crystal & space group & case & theory & 3D migration barrier [eV] \\
\hline
GaAs & F-43m & Al migration by the interstitial mechanism, zinc-blende, charge +3 & r2SCAN & 0.92 \\